According to r2SCAN, IrCu₂ in C2/m has an ω_p of 4.91 eV, a v_F,rms of 4.74 ×10⁵ m/s, a ρ_0λ product of 10.4 ×10⁻¹⁶ Ω m², a lowest plasma frequency ω_p of 3.46 eV, a max. plasma freq. of 5.82 eV and a product of resistivity and electron mean free path along the most favourable axis of 7.52 ×10⁻¹⁶ Ω m². According to r2SCAN, Rh₅Pd in Cmmm has an ω_p of 7.26 eV, a v_F,rms of 4.41 ×10⁵ m/s, a ρ_0λ product of 4.42 ×10⁻¹⁶ Ω m², a lowest plasma frequency ω_p of 6.73 eV, a max. plasma freq. of 7.66 eV and a product of resistivity and electron mean free path along the most favourable axis of 4.03 ×10⁻¹⁶ Ω m². At the r2SCAN level, WPt₉Cu₂ in P4/mmm shows an ω_p of 4.14 eV, a v_F,rms of 3.15 ×10⁵ m/s, a ρ_0λ product of 9.92 ×10⁻¹⁶ Ω m², a lowest plasma frequency ω_p of 3.35 eV, a max. plasma freq. of 4.49 eV and a product of resistivity and electron mean free path along the most favourable axis of 8.73 ×10⁻¹⁶ Ω m². According to r2SCAN, AgAu3Si in Amm2 has an ω_p of 4.37 eV, a v_F,rms of 6.87 ×10⁵ m/s, a ρ_0λ product of 18.9 ×10⁻¹⁶ Ω m², a lowest plasma frequency ω_p of 3.53 eV, a max. plasma freq. of 5.54 eV and a product of resistivity and electron mean free path along the most favourable axis of 11.7 ×10⁻¹⁶ Ω m². At the r2SCAN level, BaSr3In3 in R-3m shows an ω_p of 2.95 eV, a v_F,rms of 4.12 ×10⁵ m/s, a ρ_0λ product of 25.8 ×10⁻¹⁶ Ω m², a lowest plasma frequency ω_p of 2.90 eV, a max. plasma freq. of 3.05 eV and a product of resistivity and electron mean free path along the most favourable axis of 24.1 ×10⁻¹⁶ Ω m². According to r2SCAN, Hf3FeAl12 in P4/mmm has an ω_p of 3.52 eV, a v_F,rms of 4.98 ×10⁵ m/s, a ρ_0λ product of 21.6 ×10⁻¹⁶ Ω m², a lowest plasma frequency ω_p of 2.85 eV, a max. plasma freq. of 3.81 eV and a product of resistivity and electron mean free path along the most favourable axis of 19.1 ×10⁻¹⁶ Ω m². At the r2SCAN level, Sc₃Cu₄Ge₄ in Immm shows an ω_p of 3.14 eV, a v_F,rms of 5.58 ×10⁵ m/s, a ρ_0λ product of 29.8 ×10⁻¹⁶ Ω m², a lowest plasma frequency ω_p of 2.36 eV, a max. plasma freq. of 3.80 eV and a product of resistivity and electron mean free path along the most favourable axis of 22.8 ×10⁻¹⁶ Ω m². According to r2SCAN, CrNi₁₂Ga₃ in P4/mmm has an ω_p of 2.51 eV, a v_F,rms of 2.01 ×10⁵ m/s, a ρ_0λ product of 20.1 ×10⁻¹⁶ Ω m², a lowest plasma frequency ω_p of 1.98 eV, a max. plasma freq. of 2.74 eV and a product of resistivity and electron mean free path along the most favourable axis of 16.5 ×10⁻¹⁶ Ω m².